Ru3InSi2 in P4/mmm by PBEsol → volume of the conventional unit cell 81.72 Å³, number of atoms in the cell 6, volume per atom 13.62 Å³
Ni2GaAl in P63/mmc by r²SCAN → cell volume 101.3 Å³, number of formula units Z 2